{"compound": "BaPtAl4Ge2", "space_group": "No. 166", "method": "DFT-r2SCAN", "400–700 nm absorption cross section per volume of a sphere in water in the small-particle limit [μm²/μm³]": 15, "700–1350 nm absorption cross section per volume of a sphere in water in the small-particle limit [μm²/μm³]": 7.3}
{"compound": "Ba2PbZr3O9", "space_group": "No. 5", "method": "SevenNet-l3i5 (machine-learned potential)", "heat of formation [eV per atom]": -2.96}